Computed values

r2SCAN with HSE06 band edges predicts that Ti on Mg's site in BaMg3TiN4 (space group Cm) (site 2a at 0.65 0 0.83, in the growth that favours it most) has a formation energy E<sub>f</sub> of the defect with charge +2 for a Fermi level at the top of the valence band of -3.64 eV, a formation energy E<sub>f</sub> of the defect with charge +1 for a Fermi level at the top of the valence band of -1.20 eV, a formation energy E<sub>f</sub> of the defect with charge 0 for a Fermi level at the top of the valence band of 2.04 eV and a formation energy E<sub>f</sub> of the defect with charge -2 for a Fermi level at the top of the valence band of 9.00 eV. MS-PBEl predicts that LaLuGeN2O2 (space group P3m1) has an electron band mass of 0.54 m0. HSE gives VAu<sub>4</sub> (space group No. 12) a calculated E<sub>gap</sub> of 0.0 eV. r²SCAN gives Zr<sub>2</sub>Co<sub>3</sub>Si (space group No. 194) a C<sub>abs</sub>/V of a small sphere in water (400–700 nm) of 12 μm²/μm³ and a C<sub>abs</sub>/V of a small sphere in water (700–1350 nm) of 3.5 μm²/μm³. r²SCAN predicts that BaPdIn (space group P213) has a N(E<sub>F</sub>) of 0.57 per eV per atom. r²SCAN predicts that HfZrN (space group P3m1) has an electron population outside the atomic regions per formula unit of 0.10. r²SCAN gives LaCuGa<sub>11</sub> (space group No. 12) a ΔH<sub>f</sub> of -0.1 eV atom⁻¹. r²SCAN predicts that K<sub>3</sub>EuV<sub>2</sub>O<sub>8</sub> (space group No. 11) has a magnetisation μ<sub>0M</sub> of 0.32 T. r²SCAN predicts that Hf<sub>6</sub>AuSn (space group No. 200) has an absorptive part of the interband relative permittivity at 0.5 eV of 88, an absorptive part of the interband relative permittivity at 0.75 eV of 74, an absorptive part of the interband relative permittivity at 1 eV of 50, an absorptive part of the interband relative permittivity at 1.25 eV of 41, an absorptive part of the interband relative permittivity at 1.5 eV of 43 and an absorptive part of the interband relative permittivity at 2 eV of 24. r²SCAN gives Ba<sub>2</sub>Fe<sub>2</sub>Ge<sub>2</sub>N (space group No. 12) a bulk modulus B of 49 GPa. DD-RSH-CAM predicts that the Va<sub>S</sub> defect in KAuS<sub>5</sub> (space group No. 72) (Wyck. 16k, x/a = 0.21, y/b = 0.18, z/c = 0.11) (remark: From another starting structure this defect rearranged the whole cell, so a lower form exists, its energies are upper limits, and its levels may be wrong) has a donor level (+/0) above E<sub>v</sub> of 0.41 eV and a donor level (+/0) below E<sub>c</sub> of 2.87 eV. r²SCAN predicts that the a-ZrO<sub>2</sub>–Re<sub>3</sub>Ir interface (remark: a learned potential made the glass) has a work function Φ of the detached electrode of 4.718 eV and a work per unit area to separate the interface without relaxation of 2.567 J m⁻². r²SCAN gives Np(SO<sub>4</sub>)<sub>2</sub> (space group No. 12) a m<sub>e</sub>*[001] of 3.5 m0. r²SCAN gives LaFeAl<sub>11</sub> (space group No. 12) (remark: metallic, and in good metals electrons carry most of the heat) a Pugh's ductility index (B/G) of 1.78, a longitudinal wave velocity of 6.38 km s⁻¹, a shear wave velocity of 3.62 km s⁻¹, an average elastic wave velocity v<sub>m</sub> of 4.02 km s⁻¹, a Debye temperature of 467 K and an amorphous limit of the lattice thermal conductivity of 1.1 W m⁻¹ K⁻¹. r²SCAN predicts that alpha-Zn<sub>3</sub>(PO<sub>4</sub>)<sub>2</sub> (T = 600 K) has an a-axis lattice thermal conductivity of 1.4 W m⁻¹ K⁻¹, a LTC along the b-axis of 1.3 W m⁻¹ K⁻¹ and a c-axis lattice thermal conductivity of 1.1 W m⁻¹ K⁻¹. GGA-PBEsol gives HgZnSSe (space group No. 156) a ΔH<sub>f</sub> of -0.4 eV atom⁻¹. r²SCAN predicts that Cu<sub>2</sub>TeS<sub>3</sub> (space group No. 9) (remark: signs depend on the cell's orientation) has a r33 (ionic) of 6.17 pm/V, a r11 (ionic) of 0.77 pm/V, a r62 (ionic) of 1.78 pm/V, a r42 (ionic) of 1.69 pm/V, a r31 (ionic) of -1.24 pm/V and a r21 (ionic) of 0.39 pm/V. r²SCAN predicts that LaLuS3 (space group Cmcm) has a valence-band separation E<sub>v1</sub> − E<sub>v2</sub> of 0.24 eV. HSE06 + SOC predicts that TeSe<sub>2</sub> (space group No. 5) has an undoped thermopower at 600 K with ∇T along the direction of best electrical conduction of -62 μV/K, an undoped thermopower at 900 K with ∇T along the direction of best electrical conduction of 74 μV/K, a S (undoped, second-best conducting axis, 600 K) of -153 μV/K, a S (undoped, second-best conducting axis, 900 K) of -34 μV/K, a zero-doping Seebeck coefficient at 600 K in the third most conductive principal direction of -172 μV/K and a zero-doping Seebeck coefficient at 900 K in the third most conductive principal direction of -45 μV/K. r2SCAN+rVV10 gives F-43m AlAs(110) on R-3c AlF3(10-14) an ideal work of separation of 0.91 J m⁻², a smallest cross-interface atomic separation of 1.80 angstrom and an interface dipole Δ of -1.38 eV. r2SCAN shifted to the HSE06 gap + SOC gives CsRbPbBr4 (space group I4mm) a static index of refraction (electronic only) of 1.94, a high-frequency dielectric constant of 3.75, a n at 589 nm of 2.07, a Δn(λ → ∞) of 0.106, a birefringence (λ = 589 nm) of 0.172 and a photon energy at which the direct absorption coefficient reaches 1 μm⁻¹ of 1.90 eV. r²SCAN gives FePd<sub>9</sub>Al<sub>2</sub> (space group No. 123) a Fe–Pd nearest-neighbor distance of 2.72 angstrom, a Pd–Al nearest-neighbor distance of 2.72 angstrom and a minimum Pd–Pd interatomic distance of 2.72 angstrom. r²SCAN gives Na<sub>3</sub>Pd<sub>3</sub>Cd<sub>2</sub> (space group No. 189) a ΔH<sub>f</sub> of -0.3 eV atom⁻¹. r²SCAN predicts that YThPd6 (space group P4/mmm) has an Y 4d contribution to N(E<sub>F</sub>) in states per eV per Y atom of 0.19, a Th 6d contribution to N(E<sub>F</sub>) in states per eV per Th atom of 0.21, a Th 5f contribution to N(E<sub>F</sub>) in states per eV per Th atom of 0.060 and a Pd 4d contribution to N(E<sub>F</sub>) in states per eV per Pd atom of 0.027.